Computed values

| Crystal | Symmetry | Theory | Remark | Result |
|---|---|---|---|---|
| ScGaAl₆N₈ | C2/m | SCAN | - | unit-cell volume (32 atoms) 281.9 Å³ |
| CsRb₃AuICl₂ | Pm | vdW-DF-cx | - | unit-cell volume 334.5 Å³; number of formula units Z 1 |
| CdHg2Se3 | Cmc21 | Stillinger-Weber (force field) | - | unit-cell volume (Z = 4) 671.8 Å³ |
| MgNb₂S₆ | C2/m | r2SCAN meta-GGA | - | unit-cell volume (Z = 2) 467.5 Å³ |
| RuZnP | P4/nmm | r2SCAN meta-GGA | - | unit-cell volume 87.54 Å³; number of formula units Z 2; volume per atom 14.59 Å³ |
| Cd₂STe | P4/mmm | CHGNet 0.3.0 (machine-learned potential) | - | unit-cell volume 102.0 Å³; number of atoms in the cell 4 |
| SmPtSn | P6̄2m | GGA-PBE | - | unit-cell volume (9 atoms) 205.1 Å³; volume per atom 22.79 Å³ |
| TlCaAl₃Si₅O₁₆ | P1̄ | r2SCAN+rVV10 | - | unit-cell volume (52 atoms) 716.0 Å³ |
| LaLu₂TaO₇ | Cmcm | SevenNet-0+D3(BJ) (machine-learned potential) | - | unit-cell volume (Z = 4) 582.7 Å³ |
| Cs₂WOBr₅ | I4mm | r2SCAN meta-GGA | - | unit-cell volume (Z = 2) 615.9 Å³; volume per atom 34.22 Å³ |
| barium monoxide (BaO) | P4₂/mnm | r2SCAN+SOC | - | unit-cell volume 216.3 Å³; number of formula units Z 4 |
| MnFe2Si | Pm-3m | PET-OMat-S (machine-learned potential) | not the ground state | unit-cell volume (Z = 4) 172.7 Å³; volume per atom 10.79 Å³ |
| AgCuGa | Cc | PET-OMat-S (machine-learned potential) | - | unit-cell volume 182.9 Å³; number of atoms in the cell 12; volume per atom 15.24 Å³ |
| ZnSiGeO₅ | C2/c | GGA-PBEsol | - | unit-cell volume (Z = 4) 334.5 Å³ |
| CaTaNO₂ | Pmc2₁ | GGA-PBEsol | - | unit-cell volume (Z = 2) 124.8 Å³ |
| Th₂Se₅ | Pbcn | r2SCAN+D4 | - | unit-cell volume 684.6 Å³; number of formula units Z 4 |
| Hf₂ZrNiPd₃As₄ | Pm | r2SCAN meta-GGA | - | unit-cell volume 193.5 Å³; number of formula units Z 1 |
| C₂₆H₂₀N₆ | P1̄ | r2SCAN+rVV10 | - | unit-cell volume 497.6 Å³; number of atoms in the cell 52 |
| CdZn₃Te₄ | Cm | CHGNet 0.3.0+D3(BJ) (machine-learned potential) | - | unit-cell volume 476.6 Å³; number of formula units Z 2; volume per atom 29.79 Å³ |
| La₅Ni₂Al₃ | Cmcm | r2SCAN meta-GGA | - | unit-cell volume (Z = 4) 1027 Å³ |
| Cs₂₄Pr₈Sb₁₅O₄₅(BO₃) | P3m1 | r2SCAN meta-GGA | - | unit-cell volume 2223 Å³; number of atoms in the cell 96 |
| CuAuI4 | P42/mcm | HSE06 hybrid DFT | - | unit-cell volume (Z = 2) 688.1 Å³ |
| Cd₂SiGeAs₄ | I4̄ | r2SCAN meta-GGA | - | unit-cell volume 393.6 Å³; number of formula units Z 2; volume per atom 24.60 Å³ |
| In₂Al₂AsBi₃ | P4̄m2 | DFT-LDA | - | unit-cell volume (Z = 1) 248.5 Å³ |
| Lu₂CCl₂ | C2/m | r2SCAN+D3(BJ) | - | unit-cell volume (10 atoms) 199.8 Å³ |
| stannous oxalate (SnC₂O₄) | C2/c | DFT-LDA | - | unit-cell volume (Z = 4) 353.5 Å³; volume per atom 12.62 Å³ |
| YFe₃ | R3̄m | PET-OMat (a learned potential that was trained on PBE), at its own relaxed structure and not DFT's | - | unit-cell volume (hexagonal axes, 36 atoms) 542.2 Å³ |
| zinc antimonate (ZnSb₂O₆) | P4₂/mnm | SCAN | - | unit-cell volume (18 atoms) 203.6 Å³; volume per atom 11.31 Å³ |
| AgNCO | Cmcm | rVV10 | - | unit-cell volume 244.9 Å³; number of formula units Z 4 |
| CoCuTi₂ | Imm2 | MACE-MPA-0 (machine-learned potential) | - | unit-cell volume 111.0 Å³; number of formula units Z 2; volume per atom 13.87 Å³ |
| Li₂NiIO₆ | P1 | r2SCAN+U | - | unit-cell volume (Z = 1) 103.1 Å³; volume per atom 10.31 Å³ |
| InGaTeO₆ | P312 | HSE06 hybrid DFT | - | unit-cell volume 102.5 Å³; number of formula units Z 1; volume per atom 11.39 Å³ |